r²SCAN with HSE06 band edges gives a tin dopant on a bismuth site in ZrZnBi2O6 (No. 146) (under growth conditions most conducive to the defect, on the 3a site at (0, 0, 0.5)) a formation energy (EF = Eg/2) of 1.15 eV. r²SCAN+rVV10 with HSE06 band edges gives a nitrogen dopant on a sulfur site in ZrHf3S8 (No. 166) (Wyckoff site 18h, x = 0.17, y = 0.83, z = 0.09, growth conditions giving the lowest defect formation energy) a formation energy (EF = Eg/2) of 1.19 eV. r²SCAN with HSE06 band edges gives antisite silicon on the tin sublattice in SnSrSi3O9 (No. 188) (defect formation energy minimized over growth conditions) a formation energy (EF = Eg/2) of 1.02 eV. r²SCAN with HSE06 band edges predicts that O on N's site in Ba3Ca2Si2N6 (C2/c) (site 8f at 0.06 0.45 0.37, in the growth that favours it most) (remark: further charges may be stable) has a formation energy (EF = Eg/2) of 0.26 eV.